Task: estimate the MACE-MPA-0 (machine-learned potential) result for RbZnSbI6 (P312).
Answer: unit cell volume 429.1 Å³ and number of atoms in the cell 9

Q: What does r²SCAN give for Nb6Fe7Al16 (Fm-3m)?
A: The volume of the unit cell is 1669 Å³ and the number of formula units Z is 4.

Q: What does r²SCAN give for TiW2NbC4 (Pmm2)?
A: The cell volume is 83.98 Å³ and the number of atoms in the cell is 8.

Q: What does HSE give for Ga4In2N2SbAs3 (P1)?
A: The volume of the conventional unit cell (Z = 1) is 249.4 Å³ and the volume per atom is 20.78 Å³.

Task: estimate the PET-MAD-S 1.6 (machine-learned potential) result for LiSbS3 (R3c).
Answer: unit cell volume (hexagonal axes, 30 atoms) 603.8 Å³

Task: estimate the SevenNet-l3i5+D3(BJ) (machine-learned potential) result for CdSnO2 (P4mm).
Answer: unit cell volume 63.98 Å³ and number of formula units Z 1

Q: What does r²SCAN+rVV10 give for CsCu3Se3 (Pm-3n)?
A: The volume of the unit cell is 312.8 Å³ and the number of formula units Z is 2.

Task: estimate the EAM (force field) result for NiCu3 (R-3m).
Answer: volume of the unit cell (hexagonal axes, Z = 3) 139.2 Å³ and volume per atom 11.60 Å³

Task: estimate the r²SCAN+rVV10 result for CaSn3PbS5 (Imm2).
Answer: unit cell volume (Z = 2) 489.8 Å³

Task: estimate the HSE result for Ru4CuPtAl6 (C2/m).
Answer: cell volume (Z = 2) 317.1 Å³

Task: estimate the GGA-PBEsol result for Hg2SSe (P-4m2).
Answer: volume of the unit cell 108.9 Å³ and number of formula units Z 1

Task: estimate the GGA-PBEsol result for ScCo6InN2 (P4/mmm).
Answer: cell volume 108.6 Å³ and number of formula units Z 1

Task: estimate the GGA-PBEsol result for Ba2UMnS6 (Fm-3m).
Answer: unit cell volume 950.6 Å³ and number of formula units Z 4

Q: What does r²SCAN give for RaSr2In6O12 (P-6)?
A: The volume of the unit cell is 289.6 Å³, the number of atoms in the cell is 21 and the volume per atom is 13.79 Å³.

Q: What does PET-MAD-S 1.6 (machine-learned potential) give for Cd2SnPbAs2Sb2 (C2)?
A: The unit cell volume (16 atoms) is 515.9 Å³ and the volume per atom is 32.24 Å³.

Q: What does GGA-PBEsol give for MnPt2Ni2 (C2/m) (remark: not the ground state)?
A: The cell volume is 128.0 Å³, the number of atoms in the cell is 10 and the volume per atom is 12.80 Å³.